- Li₄CuNBrCl (Imm2): r2SCAN meta-GGA conventional cell volume 262.2 Å³, number of formula units Z 2
- TiRh₂Ga (Fm3̄m): DFT (PBEsol) conventional cell volume (Z = 4) 221.8 Å³
- LiNiRuSi (F4̄3m): r2SCAN meta-GGA conventional cell volume (16 atoms) 177.1 Å³, volume per atom 11.07 Å³
- Ta₂MoMn (P4/mmm): DFT (PBEsol) conventional cell volume 60.69 Å³, number of atoms in the cell 4, volume per atom 15.17 Å³
- VFe6Ir (P4/mmm): r2SCAN meta-GGA (remark: doubtful) conventional cell volume 99.19 Å³, number of atoms in the cell 8
- alpha-TeO₂ (P4₁2₁2): r²SCAN+rVV10 conventional cell volume 174.8 Å³, number of atoms in the cell 12
- BaSrCu₂TeSeF₂ (P4/nmm): HSE06 hybrid DFT conventional cell volume (16 atoms) 333.3 Å³
- Dy₂NiSn₆ (Fm3̄m): r2SCAN meta-GGA conventional cell volume 885.2 Å³, number of formula units Z 4, volume per atom 24.59 Å³
- SnGeSi₂Te₈ (P3): DFT (PBE) conventional cell volume 612.7 Å³, number of formula units Z 1
- PdCu₃ (P6₃/mmc): MEAM (force field) conventional cell volume 96.24 Å³, number of formula units Z 2
- AlB₂N₃ (P4̄m2): PET-OMat-S (machine-learned potential) conventional cell volume 88.21 Å³, number of formula units Z 2
- Ca₂AgAlS₄ (I4̄2m): DFT (PBEsol) conventional cell volume 402.8 Å³, number of formula units Z 2